With GGA-PBEsol, we obtain for AgY2 (P4/mmm) a ΔE_f of -0.22 eV atom⁻¹.